Calculated properties

crystal	symmetry	system	theory	computed VBM–CBM gap [eV]
NaCeO(PO4)	C2/c	-	HSE	4.01
NaLa4Y22N26	P4/mmm	spin-paired calculation	r²SCAN	0.00